First-principles data

Rb2Mg3Cl8 in C2/m / r2SCAN+rVV10 / formation energy: -2.3 eV/atom
Ag2CoIO6 in R3, No. 146 / r2SCAN+U / formation energy: -0.6 eV/atom
Ca3Cu2(AsO4)4 in P1 / r2SCAN+U / formation energy: -1.8 eV/atom
Pd3Nb2O8 in P-1, No. 2 / rVV10 (remark: doubtful: it includes the strain energy of another functional's geometry) / formation energy: -1.6 eV/atom
Ca3In2As4 in C2/m, No. 12 / SOGGA11 / formation energy: -0.9 eV/atom
Nb2NiZn3 in P63/mmc, No. 194 / DFT-r2SCAN / formation energy: -0.2 eV/atom
Nb6GaSn in Amm2, No. 38 / DFT-r2SCAN / formation energy: -0.2 eV/atom
full-Heusler Rh2MnPb / DFT-r2SCAN / formation energy: -0.3 eV/atom